[DFT-PBEsol] Na2ClBr (R-3m): conventional cell volume (hexagonal axes) = 288.0 Å³, number of formula units Z = 3
[DFT-PBEsol] monoclinic Nb₂Rh₅Pt₅ (C2/m): volume of the unit cell = 351.1 Å³, number of atoms in the cell = 24, volume per atom = 14.63 Å³
[r²SCAN+rVV10] monoclinic yttrium sesquiselenide (C2/m): cell volume V = 1420 Å³, number of formula units Z = 10, volume per atom = 28.41 Å³
[r²SCAN+rVV10] Hf9Mo4B (P63/mmc): unit cell volume (28 atoms) = 530.3 Å³, volume per atom = 18.94 Å³
[DFT-PBEsol] cubic CsVBr₆ (F4̄3m): cell volume (Z = 4) = 1120 Å³
[DFT (LDA)] tetragonal Si₂GeC (P4̄m2): unit cell volume (Z = 1) = 58.56 Å³, volume per atom = 14.64 Å³
[DFT-PBEsol] monoclinic GaIn₃PAs₃ (Cm): unit cell volume (16 atoms) = 416.7 Å³
[DFT-r2SCAN] rhombohedral In₅GaAlN₇ (R3m): unit cell volume (hexagonal axes) = 485.9 Å³, number of formula units Z = 3
[r²SCAN+rVV10] orthorhombic Ag₃Cd₂F₇ (Cmc2₁): cell volume (Z = 4) = 694.1 Å³, volume per atom = 14.46 Å³
[DFT-HSE06] hexagonal germanium monoselenide (P6₃/mmc): cell volume (4 atoms) = 90.06 Å³
[DFT-r2SCAN] cubic CuAgAuAl (F4̄3m): conventional cell volume (Z = 4) = 240.8 Å³
[DFT-HSE06] tetragonal CuTa₃Nb₂Ru₆ (P4mm): conventional cell volume (Z = 1) = 183.3 Å³
[PBE+D3(BJ)] Sb2Te3 (Pnma): cell volume V (20 atoms) = 633.0 Å³, volume per atom = 31.65 Å³
[PET-OMAD-S+D3(BJ) (machine-learned potential)] SbVO4 (I41/a): volume of the unit cell = 279.8 Å³, number of formula units Z = 4
[DFT-r2SCAN] FeP3 (Pnma): volume of the unit cell (Z = 4) = 225.6 Å³
[DFT-r2SCAN] tetragonal CoNiCu₆ (P4/mmm): volume of the conventional unit cell = 91.11 Å³, number of formula units Z = 1